DFT results

| crystal | symmetry | case | functional | E_surf [J/m2] |
|---|---|---|---|---|
| H3O8VY3 | P21/m, No. 11 | (001)-oriented surface, terminated by 2 O over 3 H | r2SCAN+U | 0.83 |